HSE06+D3(BJ) predicts that elemental bromine (No. 12) (at 2 GPa) has a calculated lowest direct bandgap of 1.233 eV. DFT (r2SCAN) gives Hf2MoTl (No. 123) a cell volume per atom of 20 Å3/atom. r²SCAN+rVV10 gives hexagonal CdSe (10-10) on tetragonal BaTe2 (100) a W_sep of 0.797 J m⁻², a minimum interfacial distance of 2.79 Å and an interface dipole potential of 0.336 eV. r²SCAN with HSE06 band edges gives C on the O site (CO) in LaO12Sb5 (No. 166) (site 18h at 0.12 0.88 0.13) an ε(2+/4+) − Ev of 1.60 eV, an Ec − ε(2+/4+) of 3.10 eV, an ε(+/2+) − Ev of 2.23 eV, an Ec − ε(+/2+) of 2.47 eV, an ε(2-/-) − Ev of 3.57 eV and an Ec − ε(2-/-) of 1.13 eV. r²SCAN+rVV10 predicts that FrAs2 (C2/m) has a me*[010] of 0.11 m_e, an electron effective mass me* at 2° from c of 0.29 m_e and an electron eff. mass (2° off the (100) normal) of 1.4 m_e. DFT (r2SCAN) predicts that La2Co3Si (R-3m) has a d(log moment)/d(log volume) of 9.57 and a bulk modulus B of 82.0 GPa. DFT (r2SCAN) predicts that the (010) surface of TaW2Mo (Imm2) (11.2 Å film) has a WF of 4.8 eV. r²SCAN+SOC predicts that electrons in MgCdTeSe (I212121) has a maximum power factor divided by relaxation time at room temperature of 1.7 ×10¹⁰ W/(m K² s), a maximum power factor divided by relaxation time at 600 K of 4.6 ×10¹⁰ W/(m K² s) and a maximum power factor divided by relaxation time at 900 K of 8.2 ×10¹⁰ W/(m K² s).